Simulation summary

Calculations on the point defect Ga_i in luzonite Ga3AlAs4 (optimal growth conditions for forming the defect) with r2SCAN with HSE06 band edges (remark: further charges may be stable) yield a midgap formation energy of 2.65 eV.

With r2SCAN with HSE06 band edges, we obtain for the point defect S_F in matlockite-type strontium chlorofluoride (P4/nmm, No. 129) (optimal growth conditions for forming the defect) a midgap formation energy of 2.58 eV.

With r2SCAN with HSE06 band edges, we obtain for the point defect H_i in As4 Si1 Sn1 Zn2 (I-4, No. 82) (optimal growth conditions for forming the defect) a midgap formation energy of 1.73 eV.

Calculations on the point defect Li_Zn in Cu2 O14 Sr9 Zn4 (C2/m, No. 12) (Wyckoff 4i, x = 0.39, y = 0, z = 0.8, growth conditions giving the defect its lowest formation energy) with r2SCAN with HSE06 band edges (remark: further charges may be stable) yield a midgap formation energy of 0.23 eV.

With r2SCAN+rVV10 with HSE06 band edges, we obtain for the point defect Br_Se in Hf1 Se3 Tl2 (P21/m, No. 11) (2e site, x = 0.13, y = 0.25, z = 0.69, in the growth limit that most favours the defect) a midgap formation energy of 0.25 eV.

With r2SCAN with HSE06 band edges, we obtain for the point defect Zr_Th in dithorium oxide phosphate (Cmce, No. 64) (optimal growth conditions for forming the defect) a midgap formation energy of 0.65 eV.

Calculations on Mg on Sc's site in ScAl3C3 (P63/mmc) (in the growth that favours it most) with r2SCAN with HSE06 band edges yield a midgap formation energy of 0.10 eV.

With r2SCAN with HSE06 band edges, we obtain for Li on Mg's site in MgCd2ZnO4 (Imma) (in the growth that favours it most) a midgap formation energy of 0.66 eV.

Calculations on Zn vacancy in Li3Zn2SbO6 (C2/m) (in the growth that favours it most) with r2SCAN with HSE06 band edges (remark: further charges may be stable) yield a midgap formation energy of 1.11 eV.

Calculations on S vacancy in orthorhombic GeS (Pnma) (in the growth that favours it most) with r2SCAN+rVV10 with HSE06 band edges (remark: further charges may be stable) yield a midgap formation energy of 1.83 eV.

Calculations on the point defect Sn_In in Bi1 In3 Te6 (P21/m, No. 11) (2e site, x = 0.46, y = 0.25, z = 0.66, in the growth limit that most favours the defect) with r2SCAN+rVV10 with HSE06 band edges (remark: further charges may be stable) yield a midgap formation energy of -0.01 eV.

Calculations on the point defect Si_i in clinoenstatite (magnesium metasilicate) (P21/c, No. 14) (optimal growth conditions for forming the defect) with r2SCAN with HSE06 band edges (remark: further charges may be stable) yield a midgap formation energy of 4.55 eV.

Calculations on the point defect N_O in Al10 B12 Ba8 O41 (P-1, No. 2) (Wyckoff 2i, x = 0.2, y = 0.85, z = 0.33, growth conditions giving the defect its lowest formation energy) with r2SCAN with HSE06 band edges (remark: further charges may be stable) yield a midgap formation energy of 2.13 eV.

With r2SCAN+rVV10 with HSE06 band edges, we obtain for the point defect Hg_Cd in Cd1 Hg1 Te2 (P3m1, No. 156) (optimal growth conditions for forming the defect) a midgap formation energy of 0.00 eV.

With r2SCAN with HSE06 band edges, we obtain for Cl on O's site in Ba2Y(CO3)2F3 (Pbcn) (site 8d at 0.09 0.48 0.89, in the growth that favours it most) (remark: further charges may be stable) a midgap formation energy of 3.53 eV.

With r2SCAN+rVV10 with HSE06 band edges, we obtain for the point defect H_i in Na1 Pr1 Te2 (Fd-3m, No. 227) (optimal growth conditions for forming the defect) a midgap formation energy of 1.75 eV.

Calculations on the point defect V_O in Ag1 Au1 O2 (P21/c, No. 14) (atomic chemical potentials pinned by the products of host decomposition) with r2SCAN with HSE06 band edges yield a midgap formation energy of 1.30 eV.

Calculations on the point defect Sr_Ag in Ag1 Al1 Hg2 S4 (I-42m, No. 121) (optimal growth conditions for forming the defect) with r2SCAN with HSE06 band edges yield a midgap formation energy of 0.57 eV.

With r2SCAN+rVV10 with HSE06 band edges, we obtain for the point defect Sm_Cd in Ag1 Cd2 In1 Se4 (I-42m, No. 121) (optimal growth conditions for forming the defect) a midgap formation energy of 1.08 eV.

Calculations on the point defect Mg_Ag in Ag2 Mg1 S4 Si1 (I-4, No. 82) (Wyck. 2a, frac. coords. 0 0 0, most defect-favoring growth limit) with r2SCAN with HSE06 band edges yield a midgap formation energy of 0.81 eV.

Calculations on the point defect Al_Zr in o-zirconium(IV) nitride (4c site (0.07, 0.25, 0.12), in equilibrium with the host's decomposition products) with r2SCAN with HSE06 band edges yield a midgap formation energy of 2.18 eV.

With r2SCAN+rVV10 with HSE06 band edges, we obtain for the point defect V_Ba in rock salt barium telluride (optimal growth conditions for forming the defect) a midgap formation energy of 1.54 eV.

Calculations on Al on Si's site in Ba2MgSi2O7 (P-421m) (in the growth that favours it most) with r2SCAN with HSE06 band edges (remark: further charges may be stable) yield a midgap formation energy of 0.35 eV.

With r2SCAN with HSE06 band edges, we obtain for the point defect P_S in Pt2 Rb1 S3 (R-3m, No. 166) (optimal growth conditions for forming the defect) a midgap formation energy of 1.18 eV.